B$_{3}$Ni$_{5}$ (No. 62) by r2SCAN meta-GGA -> atomic volume 8.6 A^3/atom
Sb$_{2}$Se (No. 12) by r2SCAN+rVV10 -> atomic volume 28.6 A^3/atom